Calculated properties

| crystal | space group | functional | result |
|---|---|---|---|
| Au3ZnAl2 | P4/mmm | r2SCAN+rVV10 | cell volume (6 atoms) 94.48 Å³ |
| Pt4Cu3Sn | I4/mmm | DFT (r2SCAN) | unit-cell volume (Z = 2) 230.6 Å³ |
| Sc2Te2O6ClF | Pm, #6 | SevenNet-l3i5+D3(BJ) (machine-learned potential) | conventional cell volume (Z = 1) 201.5 Å³ |
| V5S4 | I4/m, #87 | DFT (LDA) | unit cell volume 238.3 Å³; number of atoms in the cell 18 |
| Ag2HfCl6 | R-3, #148 | r2SCAN+SOC | unit cell volume (hexagonal axes, Z = 3) 677.5 Å³ |
| alpha-Sr3P2O8 | R-3m, #166 | DFT (LDA) | unit-cell volume (hexagonal axes) 475.7 Å³; number of formula units Z 3 |
| Na3As | Fm-3m, #225 | optB88-vdW | unit cell volume 360.9 Å³; number of formula units Z 4 |
| AuCu | Pm-3m, #221 | EAM (force field) | unit cell volume 28.99 Å³; number of atoms in the cell 2 |
| Rb2CrCl4 | I4/mmm, #139 | HISS | conventional cell volume 416.9 Å³; number of atoms in the cell 14 |
| Sc2In2GaN5 | R-3m, #166 | DFT (r2SCAN) | volume of the unit cell (hexagonal axes) 343.9 Å³; number of formula units Z 3 |
| InTe | I4/mcm, #140 | PET-OMAD-S (machine-learned potential) | volume of the unit cell 489.1 Å³; number of atoms in the cell 16 |
| GaNi2Al | Fm-3m | vdW-DF-cx | volume of the conventional unit cell (16 atoms) 189.6 Å³; volume per atom 11.85 Å³ |